Simulation summary

Na2TlCrBr6 (R3)
functional: r2SCAN + SOC
magnetocrystalline anisotropy energy per unit volume: -0.0098 MJ/m³
magneto-crystalline anisotropy energy E_MCA: -0.018 meV per magnetic atom
spin magnetization μ₀M: 0.12 T

Cs2CaMnI6 (No. 164)
functional: r2SCAN + SOC
magnetocrystalline anisotropy energy per unit volume: 0.0044 MJ/m³
magneto-crystalline anisotropy energy E_MCA: 0.011 meV per magnetic atom

Cu2Cr3TiS8 (R-3m)
functional: r2SCAN + SOC
magnetocrystalline anisotropy energy per unit volume: -0.073 MJ/m³
magneto-crystalline anisotropy energy E_MCA: -0.037 meV per magnetic atom
spin magnetization μ₀M: 0.39 T

YVMnGe2 (No. 119)
functional: r2SCAN + SOC
magnetocrystalline anisotropy energy per unit volume: 0.42 MJ/m³
magneto-crystalline anisotropy energy E_MCA: 0.12 meV per magnetic atom
spin magnetization μ₀M: 0.11 T

SrCrN3 (No. 11)
functional: r2SCAN + SOC
magnetocrystalline anisotropy energy per unit volume: 0.037 MJ/m³
magneto-crystalline anisotropy energy E_MCA: 0.016 meV per magnetic atom
spin magnetization μ₀M: 0.17 T

WCrIr6 (No. 187)
functional: r2SCAN + SOC
magnetocrystalline anisotropy energy per unit volume: -3.77 MJ/m³
magneto-crystalline anisotropy energy E_MCA: -2.7 meV per magnetic atom
spin magnetization μ₀M: 0.15 T

Ca3Cd3CoO8 (No. 166)
functional: r2SCAN + SOC
magnetocrystalline anisotropy energy per unit volume: 0.034 MJ/m³
magneto-crystalline anisotropy energy E_MCA: 0.043 meV per magnetic atom

Ta4FeCu (No. 124)
functional: r2SCAN + SOC
magnetocrystalline anisotropy energy per unit volume: -6.75 MJ/m³
magneto-crystalline anisotropy energy E_MCA: -4.0 meV per magnetic atom